Calculated properties

With r²SCAN with HSE06 band edges, we obtain for Mg<sub>Ga</sub> in rhombohedral ordered Ga<sub>0.5</sub>Al<sub>0.5</sub>P in R3m, No. 160 (at the allowed chemical potentials that minimize its formation energy) a ΔH<sub>f</sub> (E<sub>F</sub> = E<sub>VBM</sub> + E<sub>g</sub>/2) of 0.61 eV.